According to r2SCAN with HSE06 band edges, N on O's site in Sr3CaO4 (Cmmm) (site 4h at 0.26 0 0.5, in the growth that favours it most) has a formation energy E_f of the defect with charge -1 for a Fermi level at the top of the valence band of 3.45 eV.

According to r2SCAN+SOC, CB electrons in HoP (holmium monophosphide) (Fm-3m) (remark: The undoped crystal's own electrons and holes change the coefficient by 10 μV/K or more up to 10²⁰ per cm³ at 300 K, up to 10²⁰ at 600 K and up to 10²¹ at 900 K, and the second set's often at heavier doping and lower temperature too. Those values hang on the overlap, and on giving electrons and holes the same relaxation time. r2SCAN can close a real gap. In the DFT code and without spin-orbit coupling, HSE06 gives these bands no gap) has a Seebeck coefficient S at room temperature and doping concentration 1e+18 cm⁻³ of -5 uV/K, a Seebeck coefficient S at room temperature and doping concentration 1e+19 cm⁻³ of -5 uV/K, a Seebeck coefficient S at room temperature and doping concentration 1e+20 cm⁻³ of -6 uV/K and a Seebeck coefficient S at room temperature and doping concentration 1e+21 cm⁻³ of -13 uV/K.

According to DFT-r2SCAN, Ca2Ni2Ge (Fdd2) has a hyperbolic spectral bandwidth Δ(ħω) of 0.00 eV and an average imaginary part of the interband relative permittivity (800–2500 nm) of 36.

At the r2SCAN+rVV10 level, Sr4SiP4 (P42/nmc) shows an elastic stiffness constant C11 of 94.1 GPa, an elastic stiffness constant C12 of 40.9 GPa, an elastic stiffness constant C13 of 28.5 GPa, an elastic stiffness constant C33 of 96.0 GPa, an elastic stiffness constant C44 of 29.4 GPa and an elastic stiffness constant C66 of 46.3 GPa.

At the DFT-HSE06 level, CrBr2 (chromium dibromide) (C2/m) shows a magnetic moment per atom of 0.0 μB/atom.

According to DFT-r2SCAN, ScNb3C4 (Cmmm) has a volume per atom of 11 Å3/atom.

At the DFT (LDA) level, beta1-Cu3Al (+2% uniaxial strain along [001]) (remark: without LO-TO splitting) shows a top zone-centre optical mode of 301 cm⁻¹.

At the DFT-r2SCAN level, Cu2TiSe3 (C2/m) shows a mh* (harmonic average over directions) of 0.576 mₑ.

At the DFT-r2SCAN level, Ba2SrCu3As3 (R32) shows a lattice parameter along the a axis of 7.412 Å, a unit cell dimension c of 27.43 Å, a crystallographic density Dx of 5.936 g/cm3, a nearest-neighbor distance averaged over all atoms of 2.746 Å, a shortest As–X distance (X in the first shell) of 2.442 Å and a distance from arsenic to the furthest atom in its first coordination sphere of 2.486 Å.

According to DFT-r2SCAN, Sr2ZnRhO5 (Cmc2_1) has an energy above the convex hull of 57 meV per atom, an atomization energy per atom of 4.78 eV/atom and a crystallographic density Dx of 6.00 g/cm3.

According to DFT-PBEsol, RuIrNi4Al2C (P4mm) (1 + 1 superlattice) has a ΔHf of -0.3 eV/atom.

According to DFT-r2SCAN, a random alloy of In0.633Al0.367N (P63mc) has a mixing energy of 57.4 meV per atom, a regular-solution interaction parameter of 0.495 eV per shared site, a crystallographic density Dx of 5.95 g/cm3 and a (V − V_Vegard)/V_Vegard of -0.4 %.